Calculated properties

| Crystal | Symmetry | Theory | Remark | Formation energy referenced to the Immm phases of Pb4CdTe5 and Pb4CdS5 [meV per atom] |
|---|---|---|---|---|
| CdPb4S4Te | No. 71 | HSE06 hybrid DFT | doubtful: the cell and its end members may not have kept one structure | 34.64 |